According to PBEsol, Mo2SbS2 (P21/m) has a unit cell volume of 184.7 Å³, a number of atoms in the cell of 10 and a volume per atom of 18.47 Å³.
At the PET-OMAD-S (machine-learned potential) level, Cd2ZnSeTe2 (P3m1) shows a unit cell volume (12 atoms) of 361.1 Å³.
According to r2SCAN, SrCa3Hf4O12 (Pm) has a unit cell volume (20 atoms) of 258.8 Å³ and a volume per atom of 12.94 Å³.
According to r2SCAN, ScMgTi (P4/nmm) has a unit cell volume (Z = 2) of 128.8 Å³.